Calculated properties

1. β-Al1.25In0.25Ga0.5O3–β-(Al0.25Ga0.75)2O3 heterointerface on β-(Al0.25Ga0.75)2O3(010): a dielectric-dependent hybrid + SOC (remark: this method failed a lab check: barrier for holes) valence band discontinuity ΔEv (positive if higher in β-Al1.25In0.25Ga0.5O3) -0.186 eV
2. cubic LiScAl2 intermetallic (F-43m): r²SCAN+rVV10 net magnetic moment μ 0.00 μB/atom
3. tetragonal AuInSn4 intermetallic (I-4m2): r²SCAN atomic volume 26.1 Å³/atom
4. Sr5Sb3F (I4/mcm): r²SCAN + SOC (remark: The undoped crystal's own electrons and holes change the coefficient by 10 μV/K or more up to 10¹⁸ per cm³ at 900 K, and the second set's often at heavier doping and lower temperature too. Those values hang on the gap, and on giving electrons and holes the same relaxation time. r2SCAN usually makes a gap too narrow. HSE06 gives these bands a gap of 0.99 eV) thermoelectric power of the undoped crystal parallel to the a axis at 600 K 177 μV K⁻¹, thermoelectric power of the undoped crystal parallel to the a axis at 900 K 98 μV K⁻¹, undoped thermopower at 600 K with ∇T along c -520 μV K⁻¹, undoped thermopower at 900 K with ∇T along c -425 μV K⁻¹
5. rhombohedral lithium hexafluoroarsenate (R-3): r²SCAN average electron effective mass 1.20 m₀
6. orthorhombic ScCoSn intermetallic (Pnma), (201) surface: r²SCAN surface formation energy 1.44 J/m2
7. monoclinic Sr3Sc2Bi4 intermetallic (C2/m): r²SCAN+rVV10 Sc-site Vzz -2.74 ×10²¹ V/m², scandium electric field gradient (EFG) asymmetry parameter 0.61, absolute value of eQV_zz/h at the scandium nucleus 14.6 MHz, highest-frequency Sc NQR line 3.00 MHz
8. orthorhombic Sc4As3S (Cmmm): HSE DOS within ~0.4 eV of EF 0.213 states/eV per atom
9. rhombohedral sodium indium neptunium chloride (Na2InNpCl6) (R3): r²SCAN+U In-site Vzz 2.14 ×10²¹ V/m², indium electric field gradient (EFG) asymmetry parameter 0.00, absolute value of eQV_zz/h at the indium nucleus 40.0 MHz, highest-frequency In NQR line 6.67 MHz
10. monoclinic Cs4CmO4 (C2/m): r²SCAN+rVV10 M_tot 0.00 μB per formula unit
11. hexagonal potassium pyrophosphate (P63/mmc): r²SCAN atomic volume 17.4 Å³/atom
12. monoclinic Sc8Ag2Sn intermetallic (C2/m): r²SCAN number of interstitial electrons per formula unit 0.30
13. orthorhombic cesium manganese zirconium sulfide (CsMnZrS3) (Cmcm): r²SCAN+rVV10 saturation magnetization 0.32 T, spin polarization at EF -100 %
14. (V0.25Ti0.75)2O3 (C2/c), random alloy: r²SCAN+U (remark: The cell didn't keep the structure that is given, since the atoms of one kind of site moved 0.10 Å together, so its values are those of a distorted form) average sphere-integrated spin moment magnitude per Ti atom 0.43 μ_B, average sphere-integrated spin moment magnitude per V atom 2.02 μ_B
15. tetragonal thallium mercury tin telluride (Tl2HgSnTe4) (I-42m), electrons: HSE06 + SOC largest ratio of power factor to scattering time at 300 K with a thermopower of at least 100 μV/K in magnitude 6.3 ×10¹⁰ W/(m K² s), largest ratio of power factor to scattering time at 600 K with a thermopower of at least 100 μV/K in magnitude 22 ×10¹⁰ W/(m K² s)
16. orthorhombic calcium iridium silicide (CaIr3Si2) (Imma): r²SCAN (remark: metallic, and in good metals electrons carry most of the heat) ratio of bulk to shear moduli (K/G) 1.92, longitudinal sound velocity 5.34 km s⁻¹, transverse speed of sound 2.96 km s⁻¹, mean sound velocity vm 3.29 km s⁻¹, θ_Debye 389 K, amorphous limit of the lattice thermal conductivity 0.98 W m-1 K-1
17. orthorhombic arsenic dioxide (Pnma), self-trapped electron: r²SCAN+rVV10 self-trapping energy 1.13 eV, level position below the CBM 3.36 eV, strain energy of the distorted lattice 2.23 eV, barrier height for site-to-site hopping 0.69 eV
18. Ni9Te8 (P-6m2): r²SCAN atomic volume 17.7 Å³/atom
19. orthorhombic lithium calcium phosphate (Cmcm): r²SCAN density 2.88 g/cm³, E_coh 5.51 eV/atom
20. orthorhombic Ti11Rh4Pd9 intermetallic (Cmmm): r²SCAN calculated bandgap energy 0.00 eV
21. rhombohedral lithium niobium oxide (Li7NbO6) (R3): r²SCAN Nb-site Vzz -2.54 ×10²¹ V/m², niobium electric field gradient (EFG) asymmetry parameter 0.00, absolute value of eQV_zz/h at the niobium nucleus 19.7 MHz, highest-frequency Nb NQR line 3.28 MHz
22. orthorhombic Sn2TeSe2 (Immm): r²SCAN+rVV10 g(EF) 0.35 per eV per atom
23. rhombohedral zinc tin nitride (R-3m): RPA@r²SCAN enthalpy of formation 0.12 eV/atom
24. monoclinic K4N2Br3 (C2/c): HSE calculated bandgap energy 2.00 eV